DFT results

At the DFT-PBEsol level, Ir8Si (space group I4/mmm) shows a calculated band-gap energy of 0.00 eV.
At the r²SCAN+rVV10 level, Tl2ZnSnCl6 (space group P1) shows a mean atomic volume of 28.5 Å^3/atom.
At the r²SCAN with HSE06's shift level, Ge13Te53Se34 glass (remark: a learned potential made the glass; this method failed a lab check: Tauc gap, between like materials) shows a calculated optical gap E_opt from Tauc extrapolation of 0.816 eV.
At the DFT-r2SCAN level, monoclinic Pd2La6C (space group No. 14) shows a second-order elastic constant C44 of 15.7 GPa, a second-order elastic constant C55 of 2.8 GPa, a second-order elastic constant C66 of 14.1 GPa, a second-order elastic constant C15 of -1.1 GPa, a second-order elastic constant C25 of 3.3 GPa and a second-order elastic constant C35 of 2.3 GPa.
According to DFT-r2SCAN, orthorhombic SnZn2AuSr (space group No. 44) has a free-carrier plasma energy without interband screening of 5.52 eV, a lowest principal unscreened plasma frequency of 5.08 eV, a lowest volume plasmon energy E_p of 11.63 eV, a quasi-static Q_LSPR (−ε_1/ε_2) at 633 nm of 0.51, a total solar absorptance of an opaque surface of 36 % and a daylight transmission at 10 nm thickness of 27 %.
According to HSE06 + spin-orbit coupling, hole transport in hexagonal TiLaGe3 (space group No. 194) has a Seebeck coefficient (1e+18 cm⁻³ doping, 900 K) of -16 μV/K, a Seebeck coefficient (1e+19 cm⁻³ doping, 900 K) of -16 μV/K, a Seebeck coefficient (1e+20 cm⁻³ doping, 900 K) of -15 μV/K and a Seebeck coefficient (1e+21 cm⁻³ doping, 900 K) of -8 μV/K.
According to DFT-r2SCAN, monoclinic ScCuS2 (space group No. 12) (at 600 K) has a phonon thermal conductivity of 1.6 W m-1 K-1, a lattice thermal conductivity without isotope scattering of 1.6 W m-1 K-1, a polycrystalline lattice thermal conductivity (100 nm grain size) of 1.2 W m-1 K-1, a phonon thermal diffusivity of 0.72 mm²/s, a C_V per unit volume of 2.22 MJ/(m³ K) and a heat-capacity-weighted relative anharmonic linewidth (% of phonon frequency) of 7.8.
At the HSE06 + spin-orbit coupling level, tetragonal SnZrTe (space group No. 129) shows an intrinsic Seebeck coefficient at 600 K with DOS scattering of 34 μV/K and an intrinsic Seebeck coefficient at 900 K with DOS scattering of 44 μV/K.
At the DFT-r2SCAN level, tetragonal PtPdRhRu (space group No. 99) shows a Pt 5d electron count per atom (filled states) of 8.9 and a DOS-weighted average of E − E_F over occupied Pt 5d states of -3.77 eV.
At the r²SCAN+rVV10 with HSE06 band edges level, the tetragonal Cu2ZnGeS4(001)/4H SiC(11-20) heterojunction shows a barrier height for holes going from Cu2ZnGeS4 to SiC of 0.206 eV and a barrier height for electrons going from SiC to Cu2ZnGeS4 of -1.27 eV.
According to DFT-r2SCAN, (SiO2)0.29(TeO2)0.71 glass (remark: a learned potential made the glass) has a static dielectric constant of 15.215.
According to DFT-r2SCAN, cubic Be13Pr (space group No. 226) has a B_0 of 110 GPa.